First-principles data

| compound | space group | theory | cell volume (Z = 1) [Å³] |
|---|---|---|---|
| CsLiPbF6 | P312 | r2SCAN+rVV10 | 167.3 |